Calculated properties

We ran GGA-PBEsol on cubic K3TeO4F (P-43m, no. 215) (remark: doubtful) and found that its directionally averaged hole effective mass (harmonic mean) is 4.615 m0.
We ran r2SCAN+rVV10 on amorphous Si55Y36Ca9 oxide (remark: a learned potential made the glass) and found that its Cahill–Pohl κ_min at 300 K is 0.98 W/m·K, its high-temperature amorphous limit of thermal conductivity (Cahill–Pohl) is 1.1 W/m·K, its longitudinal acoustic velocity is 5.50 km/s and its transverse sound velocity is 2.94 km/s.
When crystalline Ta3NbC4 on amorphous HfSiO4 with 7 O/nm² between them is calculated with r2SCAN with HSE06 band edges (remark: a learned potential made the glass; doubtful), the hole Schottky barrier is 4.162 eV.
When monoclinic CeMoO4Br (Pc, no. 7) is calculated with r2SCAN+U, the computed smallest valence-to-conduction band separation at the same k-point is 1.36 eV.
We ran r2SCAN+U on La4Mn6O19 (I23) and found that its elastic constant C11 is 270 GPa, its elastic constant C12 is 90.6 GPa and its elastic constant C44 is 67.8 GPa.
We ran HSE on a substitutional Li impurity at the Zn site in wurtzite-stannite Ag2ZnSiS4 and found that its (0/-1) charge transition level above the VBM is 0.18 eV and its (0/-1) charge transition level below the CBM is 2.36 eV.
We ran r2SCAN+U on monoclinic BaMnV2O8 (C2/m, no. 12) and found that its average volume of barium atoms by Bader partitioning is 25.2 Å³, its average volume of manganese atoms by Bader partitioning is 6.5 Å³, its average volume of vanadium atoms by Bader partitioning is 7.6 Å³ and its average volume of oxygen atoms by Bader partitioning is 15.7 Å³.
We ran r²SCAN on hexagonal zinc(II) sulfide (ZnS) (P6_3mc, no. 186) (remark: signs depend on the cell's orientation) and found that its r33 is -2.08 pm/V, its r51 is 1.02 pm/V and its r13 is 1.02 pm/V.
We ran MACE-MPA-0 (machine-learned potential) on AlB2-type magnesium diboride and found that its wavenumber of the lowest-lying optical phonon at the Brillouin zone centre (negative if imaginary) is 327.7 cm^-1.
When trigonal ordered Si0.5Sn0.5 (P3m1, no. 156) ((10-10) biaxial strain, ε = +1.2%) is calculated with SevenNet-0 (machine-learned potential), the mean atomic volume is 27.3 A^3/atom.
When rhombohedral Ba4Sr8Ca (R-3m, no. 166) is calculated with r²SCAN, the crystal binding energy relative to isolated atoms is 1.88 eV per atom and the density ρ is 2.88 g cm⁻³.
When CAl4I6O (R3m) is calculated with HSEsol, the computed VBM–CBM gap is 2.28 eV.
We ran r²SCAN on tetragonal Zr12AgAl3 (P4/mmm, no. 123) and found that its ħω_p (intraband, unscreened) is 3.02 eV, its position of the lowest plasmon resonance is 15.90 eV, its Q_LSP (−ε′/ε″) at 633 nm is 0.18, its solar absorptivity of the opaque material is 37 %, its visible transmittance T_vis at a film thickness of 10 nm is 21 % and its hyperbolic window width is 0.00 eV.
When Sr2CoPdN (P4/mmm) is calculated with r²SCAN, the 450 nm reflectance is 47 %, the 550 nm reflectance is 45 %, the 633 nm reflectance is 48 % and the 650 nm reflectance is 48 %.
We ran r²SCAN on ZrP2S6 (P42/m) and found that its energy above the convex hull is 0.0 meV/atom, its crystal binding energy relative to isolated atoms is 4.15 eV per atom and its density ρ is 2.60 g cm⁻³.
When tetragonal Ba2MgS2Br2 (I4/mmm, no. 139) ((001) biaxial strain, ε = +2.4%) is calculated with HSE, the computed direct band gap is 3.913 eV, the elastic strain energy is 8.237 meV/atom and the direction-averaged in-plane stress σip (positive for tension) is 1.841 GPa.